First-principles data

Within DFT (LDA), monoclinic N3 Ti2 Zr4 [Cm] (remark: doubtful: it includes the strain energy of another functional's geometry) is found to have a ΔHf of -1.60 eV/atom.
tetragonal Mo1 N1 Zr1 [P4/nmm] was studied in PET-OMat-S (machine-learned potential), where its ΔHf equals -1.17 eV/atom.